Computed values

Calculations on Fe4Si5Ge3 (C2) with HSE06 yield a unit cell volume of 358.0 Å³, a number of formula units Z of 2 and a volume per atom of 14.92 Å³.

With PET-MAD-S 1.6 (machine-learned potential), we obtain for Zr2CoSi2 (C2/m) a unit cell volume of 319.0 Å³ and a number of atoms in the cell of 20.

Calculations on Ag8Cd15Al8TaO32 (I-4) with r²SCAN yield a unit cell volume of 1856 Å³ and a number of formula units Z of 2.

Calculations on Rb2Li2ZrTe4 (C222) with PET-OMAD-S (machine-learned potential) yield a unit cell volume of 622.2 Å³ and a number of formula units Z of 2.

With PBE, we obtain for 8H-SiC a unit cell volume of 168.0 Å³ and a number of formula units Z of 8.

With PBEsol, we obtain for body-centered cubic Ta a unit cell volume of 35.35 Å³, a number of atoms in the cell of 2 and a volume per atom of 17.68 Å³.

With r²SCAN, we obtain for CsLi2As (I41/amd) a unit cell volume of 596.2 Å³ and a number of atoms in the cell of 16.

With TM, we obtain for HfTaGa (P4/nmm) a unit cell volume of 109.5 Å³, a number of atoms in the cell of 6 and a volume per atom of 18.26 Å³.

With rigid-ion Morse (force field), we obtain for Sn3SiO8 (C2/m) a unit cell volume of 263.7 Å³ and a number of formula units Z of 2.

Calculations on Ba2TiSnO6 (Fm-3m) with SevenNet-l3i5+D3(BJ) (machine-learned potential) yield a unit cell volume of 545.1 Å³ and a number of atoms in the cell of 40.

With r²SCAN, we obtain for B4P3Bi (I-42m) a unit cell volume (16 atoms) of 214.1 Å³.

Calculations on Al6MoO12 (R-3) with HSE06 yield a unit cell volume (hexagonal axes) of 502.7 Å³ and a number of formula units Z of 3.

With HSE06, we obtain for SrMgAu2Sn2 (P-3m1) a unit cell volume of 144.6 Å³, a number of atoms in the cell of 6 and a volume per atom of 24.10 Å³.

With PBEsol, we obtain for LaYSn2 (Pm) a unit cell volume (4 atoms) of 115.5 Å³ and a volume per atom of 28.87 Å³.

Calculations on HoFeC2 (Amm2) with r²SCAN yield a unit cell volume (8 atoms) of 96.72 Å³.

With r²SCAN, we obtain for NaPmS2 (R-3m) a unit cell volume (hexagonal axes, 12 atoms) of 288.7 Å³ and a volume per atom of 24.06 Å³.

With r²SCAN, we obtain for MgScHfN3 (P3112) a unit cell volume of 202.1 Å³ and a number of formula units Z of 3.

With r²SCAN, we obtain for ScMgGeAs (Cmcm) a unit cell volume of 333.6 Å³ and a number of formula units Z of 4.

Calculations on MgScZr (I4mm) with MS2 yield a unit cell volume (Z = 2) of 139.6 Å³ and a volume per atom of 23.27 Å³.

Calculations on Zr2Se2S (C2/m) with r2SCAN+rVV10 yield a unit cell volume of 438.6 Å³ and a number of atoms in the cell of 20.

Calculations on CaNiBN (P4/nmm) with r²SCAN yield a unit cell volume of 93.20 Å³, a number of atoms in the cell of 8 and a volume per atom of 11.65 Å³.

With r2SCAN+rVV10, we obtain for MgNi2Fe2Sn2Se7 (Immm) a unit cell volume (28 atoms) of 613.5 Å³ and a volume per atom of 21.91 Å³.

Calculations on Cu6I5Br (Cm) with r2SCAN+rVV10 yield a unit cell volume (24 atoms) of 623.3 Å³.

With PBE, we obtain for ordered Cs0.75K0.25Au (Pm-3m) a unit cell volume of 389.5 Å³, a number of atoms in the cell of 8 and a volume per atom of 48.69 Å³.

With PBEsol, we obtain for Cs2Cr3ThO12 (R3) a unit cell volume (hexagonal axes) of 919.6 Å³ and a number of atoms in the cell of 54.

With r²SCAN, we obtain for Ag2Au4Ga3 (Cmce) a unit cell volume (36 atoms) of 652.7 Å³ and a volume per atom of 18.13 Å³.

With PET-MAD-S 1.6+D3(BJ) (machine-learned potential), we obtain for Cs2Tl3Br5 (C2/m) a unit cell volume (20 atoms) of 814.4 Å³.

Calculations on SnPtS4 (P2/m) with PBE+D3(BJ) yield a unit cell volume of 120.2 Å³ and a number of formula units Z of 1.

With r²SCAN, we obtain for Ba2AgSbO6 (I4/m) a unit cell volume (Z = 2) of 292.0 Å³.

Calculations on LiScSe2 (R-3m) with mBEEF yield a unit cell volume (hexagonal axes) of 248.2 Å³ and a number of atoms in the cell of 12.

Calculations on In2AlAsSb2 (F222) with PET-OMAD-S (machine-learned potential) yield a unit cell volume of 573.6 Å³, a number of atoms in the cell of 24 and a volume per atom of 23.90 Å³.

With PET-OMat-S (machine-learned potential), we obtain for MoPAs (C2/m) a unit cell volume (12 atoms) of 189.9 Å³ and a volume per atom of 15.82 Å³.